Computed values

Within r²SCAN+SOC, p-type conduction in Ba₂ZrTiO₆ (Fm-3m) is found to have a thermopower S with 1e+18 carriers/cm³ at 300 K of 743 μV K⁻¹, a thermopower S with 1e+19 carriers/cm³ at 300 K of 545 μV K⁻¹, a thermopower S with 1e+20 carriers/cm³ at 300 K of 348 μV K⁻¹ and a thermopower S with 1e+21 carriers/cm³ at 300 K of 163 μV K⁻¹. B20 PtAl (P213) (+3.6% uniaxial strain along [111]) was studied in GGA-PBEsol, where its min. optical phonon freq. at Γ (imag. as negative) equals 92.66 cm⁻¹. Within r²SCAN+U, Ag2MnTeO6 (R3) is found to have a net magnetization of 0.3 μB per atom. Within r²SCAN, Ba₃Ga₃N₅ (C2/c) is found to have a rigidity modulus of 31.1 GPa, an E-modulus of 83.1 GPa, a Poisson ratio of 0.34, a ρ of 5.99 g cm⁻³, a bulk modulus under hydrostatic loading of 84.3 GPa and an elastic anisotropy index Aᵁ of 1.5. In the lab, it shows a density of 6.004 g/cm³ (monoclinic, calculated from X-ray cell). rhombohedral BaTiO₃ (R3m) was studied in HSE, where its computed band gap E_g equals 4.0 eV. In experiments on BaTiO3 (P4mm), the band gap is 3.3 eV. PbAs2Se4 (R-3m) was studied in r²SCAN+rVV10, where its ΔE_hull equals 70 meV per atom, its crystal binding energy relative to isolated atoms equals 3.08 eV per atom, its ρ equals 6.51 g cm⁻³ and its formation energy per atom including spin-orbit coupling equals -0.192 eV per atom. Within GGA-PBEsol, Zn₂AlGa₃O₈ (R-3m) is found to have a longitudinal sound velocity v_l (polycrystalline) of 7.267 km/s, a transverse acoustic velocity v_T in polycrystalline form of 3.871 km/s and a θ_D^el of 595.0 K. Within MACE-MPA-0 (machine-learned potential), Sr₂AgZn (P4/mmm) is found to have a min. optical phonon freq. at Γ (imag. as negative) of 56.45 cm⁻¹. Ti₃MoCu₂ (P4/mmm) was studied in r²SCAN, where its DOS within ~0.4 eV of E_F equals 1.071 states/eV per atom. UCoGa₅ (P4/mmm) was studied in r²SCAN, where its V_zz at the Co nucleus equals -1.68 ×10²¹ V/m², its EFG asymmetry (Co) equals 0.00, its magnitude of C_Q(Co) equals 17.1 MHz and its maximum cobalt nuclear quadrupole resonance (NQR) frequency equals 3.66 MHz. Within r²SCAN+U, Na₃PuBr₆ (R3) is found to have a site-projected magnetic moment of Pu of 4.81 μ_B. Within r²SCAN+rVV10 with HSE06 band edges, the tetragonal Nb₅Si₃(100)/ε-ZnO₂H₂(101) interface (remark: this method failed a lab check: a barrier's change between two metals on one substrate) is found to have an E_c − E_F at the interface of 0.986 eV and an E_F − E_v at the interface of 3.94 eV. Within r²SCAN+SOC, C₂₆H₃₂N₂NiO₂S₄ (P-1) is found to have a valence-band spin-splitting energy of 0.00 meV, a k-linear spin-splitting coefficient of the valence band of 0.00 eV Å, a conduction-band spin splitting of 0.00 meV and a spin-splitting coefficient α for conduction electrons of 0.00 eV Å. Within r²SCAN shifted to the HSE06 gap, sodium trimetaphosphate (NaPO₃) is found to have a direct-transition absorption onset at α = 1 × 10⁴ cm⁻¹ of 8.02 eV, a computed onset–gap separation (E_onset − E_gap) of 0.86 eV, a direct-transition absorption onset at α = 10 × 10⁴ cm⁻¹ of 8.95 eV, a coefficient of direct absorption for 589 nm light of 0.00 per μm and a theoretical maximum power conversion efficiency of a 0.5 μm thick solar cell from direct absorption of 0.0 %. filled skutterudite CeFe4P12 (Im-3) was studied in HSE, where its computed band gap E_g equals 0.0 eV. Experiment gives it a band gap of 0.1 eV (filled skutterudite, NMR). CsMgIrCl₆ (P312) was studied in HSE06+BSE, where its optical gap (lowest bright exciton) equals 3.134 eV. Within r²SCAN, Ag2GeS3 (Imm2) is found to have a mean Bader atomic volume of silver of 21.8 Å³, a mean Bader atomic volume of germanium of 13.7 Å³ and a mean Bader atomic volume of sulfur of 25.4 Å³. Pt₅Cu₂ (C2/c) was studied in r²SCAN, where its volume per atom equals 14 A^3/atom. Sr₂Rh₄Ga₃Sn (P-4m2) was studied in r²SCAN, where its 450 nm reflectance equals 54 %, its 550 nm reflectance equals 60 %, its 633 nm reflectance equals 59 % and its 650 nm reflectance equals 59 %. Na₂BaMnF₆ (R3) was studied in r²SCAN+U, where its energy offset ΔE to the next same-spin valence band equals 0.00 eV and its separation of the valence-band edges of the two spin channels equals 2.60 eV. TlTmGeCl₆ (P312) was studied in r²SCAN+rVV10 shifted to the HSE06 gap (remark: 4f levels left out), where its direct-transition absorption onset at α = 1 × 10⁴ cm⁻¹ equals 4.79 eV, its computed onset–gap separation (E_onset − E_gap) equals 0.20 eV, its direct-transition absorption onset at α = 10 × 10⁴ cm⁻¹ equals 4.83 eV, its coefficient of direct absorption for 589 nm light equals 0.00 per μm and its theoretical maximum power conversion efficiency of a 0.5 μm thick solar cell from direct absorption equals 0.0 %. Within r²SCAN+SOC, C₁₀H₂₂N₂O₄Zn (C2/c) is found to have an E_g (r2SCAN+SOC) of 5.45 eV. BaCu2Al9 (I41/amd) was studied in r²SCAN, where its Ba 5p orbital occupancy per atom equals 5.9, its Ba 5p-band center vs. E_F (occupied states) equals -13.62 eV, its Cu 3d orbital occupancy per atom equals 9.7, its Cu 3d-band center vs. E_F (occupied states) equals -4.18 eV, its Al 3p orbital occupancy per atom equals 2.3 and its Al 3p-band center vs. E_F (occupied states) equals -4.12 eV. SrAgScTe₃ (Cmcm) was studied in r²SCAN+rVV10, where its ΔE_hull equals 36 meV per atom, its crystal binding energy relative to isolated atoms equals 4.09 eV per atom, its ρ equals 5.99 g cm⁻³ and its formation energy per atom including spin-orbit coupling equals -1.273 eV per atom. TbCo₂B₂ (I4/mmm) was studied in r²SCAN, where its lightness (L*) equals 75, its CIELAB a* equals 0.00, its b* (CIELAB color) equals 9 and its C* equals 9. Within r²SCAN, ScMgCu₄Ga₂ (P4/mmm) (remark: metallic, and in good metals electrons carry most of the heat) is found to have a bulk-to-shear modulus ratio of 2.84, a speed of sound (longitudinal) of 4.90 km/s, a transverse wave speed c_T of 2.40 km/s, a Debye velocity of 2.69 km/s, a T_D of 331 K and an amorphous limit of the lattice thermal conductivity of 0.92 W/(m·K). The Mg_Sc defect in ScInS₂ (R-3m) was studied in r²SCAN with HSE06 band edges, where its acceptor ionization energy (0/-) equals 0.00 eV and its E_c − ε(0/-) equals 0.83 eV. Fe3AgN (Pm-3m) was studied in r²SCAN, where its V_zz at the Fe nucleus equals -3.65 ×10²¹ V/m², its EFG asymmetry (Fe) equals 0.00, its V_zz at the Ag nucleus equals 0.00 ×10²¹ V/m² and its V_zz at the N nucleus equals 0.00 ×10²¹ V/m². Within r²SCAN, Nb₂Co₂GaBi (I-42d) (at 600 K) is found to have a lattice thermal conductivity κ_L in the a direction of 6.6 W/(m·K), a lattice thermal conductivity along the b axis of 6.6 W/(m·K) and a lattice thermal conductivity along the c axis of 4.8 W/(m·K). Within r²SCAN, Co₃NiSi₈ (Pm-3m) (at 300 K) is found to have a heat-carrier mean free path (median) of 34 nm, a median v_g (heat carriers) of 4.1 km/s and a τ_median of heat-conducting phonons of 7.6 ps. Within vdW-DF3-opt2, SrRuB (P4/nmm) is found to have a heat of formation of -0.3 eV per atom. Within r²SCAN+rVV10, a-Si₃C₂ (2.644 g/cc) (remark: a learned potential made the glass; this method failed its lab check; its conductivities tend to be low) is found to have an Allen-Feldman thermal conductivity at 300 K of 1.08 W/(m·K) and a coefficient of thermal diffusivity at 300 K of 0.543 mm²/s.